First-principles data

Crystal  Space group  Functional  Result
Ca$_{2}$As  R-3m  rev-vdW-DF2  volume of the unit cell (hexagonal axes, Z = 3) 316.5 Å³; volume per atom 35.17 Å³
ZrPt$_{2}$S$_{2}$Se$_{4}$  P3m1  r²SCAN+D3(BJ)  volume of the unit cell 194.4 Å³; number of formula units Z 1
Ca$_{2}$MgAg$_{3}$Zn$_{4}$  P-4m2  DFT-r2SCAN  volume of the unit cell (Z = 1) 204.3 Å³; volume per atom 20.43 Å³
Zr$_{2}$PtZn  P4mm  revPBE  volume of the unit cell (Z = 1) 76.23 Å³
Cu$_{5}$Al$_{2}$  R-3m  DFT-r2SCAN  volume of the unit cell (hexagonal axes) 262.3 Å³; number of atoms in the cell 21
SrPd$_{2}$As$_{2}$  I4/mmm  PET-OMAD-S (machine-learned potential)  volume of the unit cell 194.7 Å³; number of formula units Z 2
MgHgSe2  C2/m  DFT-PBEsol  volume of the unit cell 193.1 Å³; number of atoms in the cell 8; volume per atom 24.13 Å³
RhSn$_{2}$  Pnma  DFT-r2SCAN  volume of the unit cell (Z = 4) 242.3 Å³
Mo$_{6}$C$_{5}$  C2/m  DFT-PBEsol  volume of the unit cell (22 atoms) 242.9 Å³
TlGaGe$_{2}$Te$_{2}$  R3m  PBE+D3(BJ)  volume of the unit cell (hexagonal axes, Z = 3) 531.4 Å³
MgAu$_{2}$SnS$_{4}$  P2  DFT-r2SCAN  volume of the unit cell 191.9 Å³; number of atoms in the cell 8
CuHg(SeO$_{3}$)$_{2}$  P2$_{1}$/c  DFT-r2SCAN  volume of the unit cell 593.2 Å³; number of formula units Z 4
AuCrF$_{7}$  P1  r²SCAN+U+rVV10  volume of the unit cell (Z = 1) 124.2 Å³
AcCuSb2  I4/mmm  DFT-PBEsol  volume of the unit cell (Z = 4) 412.3 Å³; volume per atom 25.77 Å³
Pb$_{7}$Ni$_{8}$AlI$_{8}$O$_{48}$  P1  DFT-HSE06  volume of the unit cell (Z = 1) 949.7 Å³
Sn$_{2}$Si$_{2}$CGe$_{3}$  Amm2  DFT-PBEsol  volume of the unit cell 340.7 Å³; number of atoms in the cell 16
Ta2NbN3  Amm2  MACE-MPA-0 (machine-learned potential)  volume of the unit cell 130.7 Å³; number of formula units Z 2
CeTe$_{3}$O$_{8}$  Ia-3  DFT-r2SCAN  volume of the unit cell 1623 Å³; number of formula units Z 8
ZrTa$_{24}$W$_{7}$  Fm-3m  DFT-r2SCAN  volume of the unit cell 2250 Å³; number of formula units Z 4; volume per atom 17.58 Å³
RbCaSbI$_{6}$  P312  DFT-PBEsol  volume of the unit cell 420.7 Å³; number of atoms in the cell 9
Zr$_{6}$CO  R32  DFT-r2SCAN  volume of the unit cell (hexagonal axes) 892.3 Å³; number of atoms in the cell 48; volume per atom 18.59 Å³
ScCuSi  P-62m  DFT-r2SCAN  volume of the unit cell (9 atoms) 138.8 Å³
CdMn$_{2}$TiO$_{6}$  R3  DFT-r2SCAN  volume of the unit cell (hexagonal axes, Z = 3) 326.0 Å³
Pt2GeSi  Pmc21  DFT-PBE  volume of the unit cell 129.3 Å³; number of formula units Z 2; volume per atom 16.16 Å³
CsNi2S2  I4/mmm  DFT-r2SCAN  volume of the unit cell (Z = 2) 207.1 Å³
Ti$_{3}$SiGe$_{4}$  P-43m  DFT-PBEsol  volume of the unit cell (8 atoms) 189.3 Å³
BiSc$_{5}$Se$_{4}$  Immm  DFT-r2SCAN  volume of the unit cell (20 atoms) 434.4 Å³
TaW  Cmme  PET-OMat-S (machine-learned potential)  volume of the unit cell 136.9 Å³; number of formula units Z 4
CsTaWN$_{4}$  P31c  DFT-r2SCAN  volume of the unit cell 301.0 Å³; number of formula units Z 2
cubic antiperovskite Ca$_{3}$NBi  -  optB88-vdW  volume of the unit cell 118.6 Å³; number of formula units Z 1; volume per atom 23.71 Å³
UCo2Be2  I4/mmm  DFT-PBE  volume of the unit cell (Z = 2) 123.9 Å³
paramelaconite (Cu$_{4}$O$_{3}$)  -  DFT-r2SCAN  volume of the unit cell (28 atoms) 331.6 Å³